DFT results

SCAN run on beta-mercury sulfide in F-43m, no. 216 finished: volume of the unit cell (Z = 4) = 206.6 Å³
r2SCAN run on Cu8Si in I4/mmm finished: volume of the unit cell = 207.2 Å³, number of formula units Z = 2, volume per atom = 11.51 Å³
PET-OMAD-S (machine-learned potential) run on cadmium germanium nitride (CdGeN2) in P3m1, no. 156 finished: unit cell volume (4 atoms) = 53.49 Å³
revPBE+D3 run on columbite cobalt niobate (remark: D3 may have made this false) finished: unit cell volume = 408.2 Å³, number of atoms in the cell = 36
SevenNet-l3i5 (machine-learned potential) run on FeCo2PdNi4 in P-4m2, no. 115 finished: conventional cell volume = 92.00 Å³, number of formula units Z = 1
r2SCAN run on Cr3MnSi4 in R3 finished: unit cell volume (hexagonal axes, Z = 3) = 289.7 Å³
r2SCAN+rVV10 run on NbW4S8Se2 in Cm, no. 8 finished: cell volume V = 564.0 Å³, number of atoms in the cell = 30
r2SCAN+rVV10 run on K4ZnAs2 in R-3m, no. 166 finished: volume of the conventional unit cell (hexagonal axes) = 748.6 Å³, number of atoms in the cell = 21
HISS run on Hf2Zr2O in P-3m1, no. 164 finished: unit-cell volume = 93.97 Å³, number of formula units Z = 1, volume per atom = 18.79 Å³
MACE-MPA-0 (machine-learned potential) run on KTlI2 in P4/mmm, no. 123 finished: cell volume V (4 atoms) = 161.0 Å³
r2SCAN+rVV10 run on GaNBr in C2/m, no. 12 finished: unit cell volume (12 atoms) = 349.0 Å³
HSE06+D3 run on yellow-phase CsSnI3 in Pnma finished: volume of the unit cell (Z = 4) = 834.0 Å³
r2SCAN run on ScSbTe in P4/nmm, no. 129 finished: volume of the unit cell = 153.6 Å³, number of atoms in the cell = 6
r2SCAN run on EuPt4Hg in F-43m, no. 216 finished: cell volume V (24 atoms) = 444.7 Å³
r2SCAN run on LiPdH3 in Pm-3m, no. 221 finished: cell volume V = 42.15 Å³, number of atoms in the cell = 5
MACE-MPA-0 (machine-learned potential) run on NiAs-type PtSn finished: cell volume = 83.72 Å³, number of atoms in the cell = 4, volume per atom = 20.93 Å³
PBEsol run on Ni2AuAgPb4 in P2/m, no. 10 finished: conventional cell volume (8 atoms) = 169.8 Å³
HSE06 run on ScPt2Si2 in C2/m, no. 12 finished: unit-cell volume = 164.0 Å³, number of atoms in the cell = 10
PET-MAD-S 1.6 (machine-learned potential) run on TaNb2C3 in P-3m1, no. 164 finished: unit cell volume (Z = 1) = 67.61 Å³
r2SCAN+U run on ZnMn15O4F24 in Cm finished: unit cell volume = 1052 Å³, number of atoms in the cell = 88
PBE run on Co4GeSi3 in R3, no. 146 finished: volume of the conventional unit cell (hexagonal axes) = 270.8 Å³, number of formula units Z = 3
MACE-MPA-0 (machine-learned potential) run on MgCu2 in I41/amd finished: unit cell volume = 174.8 Å³, number of formula units Z = 4, volume per atom = 14.57 Å³
SevenNet-l3i5 (machine-learned potential) run on wurtzite SiGe in P6_3mc, no. 186 finished: volume of the unit cell (4 atoms) = 87.68 Å³
r2SCAN run on Y5NiSe4 in I4/m, no. 87 finished: unit cell volume = 477.2 Å³, number of atoms in the cell = 20
PBEsol run on Al3Sn in Pm-3n, no. 223 finished: volume of the unit cell (8 atoms) = 156.5 Å³
PET-MAD-S 1.6 (machine-learned potential) run on AuPd4 in I4/mmm, no. 139 finished: unit cell volume (10 atoms) = 154.8 Å³
SCAN run on SrCa4O5 in I4/m, no. 87 finished: cell volume (20 atoms) = 287.4 Å³, volume per atom = 14.37 Å³
MACE-MPA-0 (machine-learned potential) run on L1₂-ordered Pd3Ag finished: unit cell volume = 63.94 Å³, number of formula units Z = 1
r2SCAN run on Sc6Zr2O in P-3m1, no. 164 finished: unit cell volume (Z = 1) = 193.1 Å³
PBEsol run on Ru4Ni5 in I4/m, no. 87 finished: unit-cell volume = 215.8 Å³, number of atoms in the cell = 18
WC run on Sr5Bi2OSe in P4/mmm, no. 123 finished: unit cell volume = 280.5 Å³, number of formula units Z = 1, volume per atom = 31.16 Å³
r2SCAN run on ZrTiGe in I4/mmm finished: cell volume (12 atoms) = 219.4 Å³